DFT results

We ran r2SCAN on PdIrMg4Ge2 (P-6m2) and found that its volume of the unit cell is 139.9 Å³ and its number of formula units Z is 1.
We ran r2SCAN+rVV10 on Bi3Ag3NiSc (P3m1) and found that its conventional cell volume (Z = 10) is 1813 Å³.
When Ge2Sn (I-4m2) is calculated with GFN1-xTB (tight binding), the unit cell volume is 321.6 Å³, the number of atoms in the cell is 12 and the volume per atom is 26.80 Å³.
We ran MACE-MPA-0 (machine-learned potential) on Ti3O (R32) and found that its volume of the unit cell (hexagonal axes) is 651.7 Å³ and its number of formula units Z is 12.
When Ag2Lu (I4/mmm) is calculated with r2SCAN, the unit cell volume (Z = 2) is 120.4 Å³.
We ran r2SCAN on Tl3NbO4 (P321) and found that its unit cell volume (Z = 2) is 359.7 Å³.
We ran SevenNet-0 (machine-learned potential) on Cs2GeF6 (Fm-3m) and found that its cell volume is 778.4 Å³ and its number of formula units Z is 4.
We ran PET-OMAD-S (machine-learned potential) on In5Hf2Lu (Cmmm) and found that its unit-cell volume (16 atoms) is 352.5 Å³.
We ran vdW-DF-C09 on AuLa3N3 (P4/mmm) and found that its unit cell volume (7 atoms) is 126.7 Å³.
When YPd5Al2 (I4/mmm) is calculated with PBEsol, the unit-cell volume is 246.8 Å³ and the number of atoms in the cell is 16.
When Cr2CP2 (R-3m) is calculated with rVV10, the unit-cell volume (hexagonal axes) is 169.9 Å³ and the number of atoms in the cell is 15.
We ran MACE-MPA-0 (machine-learned potential) on SnCdZn2O4 (Pm) and found that its cell volume (8 atoms) is 117.4 Å³.
When zinc blende HfC (F-43m) is calculated with PBE, the unit cell volume is 128.4 Å³ and the number of atoms in the cell is 8.
When ZrSc2Ba3SO8 (C2/m) is calculated with MACE-MPA-0 (machine-learned potential), the volume of the conventional unit cell (Z = 2) is 481.1 Å³.
When Cu2K4AsSb (Amm2) is calculated with PBEsol+D3, the conventional cell volume is 445.0 Å³ and the number of formula units Z is 2.
When Zr3Tc2Ge3 (Cmcm) is calculated with r2SCAN, the cell volume V is 573.4 Å³ and the number of formula units Z is 4.
When TaSi (Immm) is calculated with r2SCAN, the cell volume V is 131.0 Å³ and the number of formula units Z is 4.
When TiAs (Fm-3m) is calculated with AM05, the volume of the conventional unit cell is 134.0 Å³ and the number of atoms in the cell is 8.
When Zn3CuMg (Fm-3m) is calculated with r2SCAN, the unit cell volume is 1764 Å³, the number of formula units Z is 24 and the volume per atom is 14.70 Å³.
We ran r2SCAN on Sn3MgCa4 (I4/mcm) and found that its unit cell volume is 913.6 Å³, its number of formula units Z is 4 and its volume per atom is 28.55 Å³.
We ran r2SCAN+U+rVV10 on MnGaAsF12 (P1) and found that its unit-cell volume is 351.6 Å³ and its number of atoms in the cell is 30.
We ran PBE on Ni11MoZr (Imm2) and found that its unit cell volume (26 atoms) is 311.5 Å³.
We ran PBEsol on Ru3Ta2La (P4/mmm) and found that its volume of the unit cell (Z = 1) is 104.9 Å³.
We ran r2SCAN+SOC on Al2GaAuLa (Imm2) and found that its cell volume is 206.4 Å³ and its number of formula units Z is 2.